DFT results

Cs3KZn2Br8 (space group P-3m1); r2SCAN+rVV10; hole eff. mass (ab plane) 5.7 m0; hole effective mass along the c axis 16 m0
LiSbTe3O12 (space group P2, monoclinic); DFT-r2SCAN; b-axis hole effective mass 1.6 m0; hole effective mass at 10° from [10−1] 4.5 m0; hole effective mass at 6° from [101] 15 m0
Ta2K4O7 (space group C2/m, monoclinic); DFT-r2SCAN; b-axis hole effective mass 4.8 m0; hole effective mass perpendicular to the bc plane 5.9 m0; hole effective mass along the c axis 10 m0
BaCu(SO4)2 (space group P-1); DFT-r2SCAN; effective mass of holes at 2° to the b-axis 4.4 m0; valence-band hole effective mass at an angle of 26° to the reciprocal axis a* 37 m0
SnSe2 (space group I-42d); r2SCAN+rVV10; hole eff. mass (ab plane) 0.98 m0; hole effective mass along the c axis 0.63 m0
ScPSe2S2 (space group P-1, triclinic); r2SCAN+rVV10; hole effective mass m_h* at 17° from the b* axis 1.0 m0; hole effective mass at 22° from [1−1−1] 3.9 m0; hole eff. mass (21° from a) 5.3 m0
Np2CaBa3O9 (space group C2/m, monoclinic); DFT-r2SCAN; b-axis hole effective mass 8.5 m0; hole mass along the a-axis 10 m0
CdSbAt (space group P21/m); r2SCAN+rVV10; hole mass along the a-axis 0.24 m0; b-axis hole effective mass 2.5 m0; m_h* (⊥ ab plane) 5.2 m0
AcI3 (space group P63/m); r2SCAN+rVV10; hole eff. mass (ab plane) 2.4 m0; hole effective mass along the c axis 1.1 m0
C12H7BrCl2O3S (space group P-1, triclinic); r2SCAN+rVV10; hole mass along the a-axis 1.7 m0
NiMgCl4 (space group Imma, orthorhombic); r2SCAN+U; hole mass along the a-axis 0.66 m0; b-axis hole effective mass 26 m0
Na2Sc2TiS6 (space group C2/m); DFT-r2SCAN; b-axis hole effective mass 0.37 m0; hole mass along the a-axis 0.47 m0; m_h* (⊥ ab plane) 14 m0
ZnNaRbBr4 (space group P21/m, monoclinic); r2SCAN+rVV10; b-axis hole effective mass 0.54 m0; valence-band hole effective mass at an angle of 8° to the reciprocal axis a* 11 m0; hole eff. mass (8° from c) 26 m0
Na2PbSnF6 (space group R3); DFT-r2SCAN; hole eff. mass (ab plane) 4.9 m0; hole effective mass along the c axis 3.0 m0
Au2SrGeS4 (space group I222, orthorhombic); r2SCAN+rVV10; hole effective mass along the c axis 0.33 m0; b-axis hole effective mass 0.49 m0; hole mass along the a-axis 1.6 m0
C18H8F2S2 (space group P21/c); r2SCAN+rVV10; hole eff. mass (3° from c) 3.5 m0; b-axis hole effective mass 5.4 m0; valence-band hole effective mass at an angle of 3° to the reciprocal axis a* 8.1 m0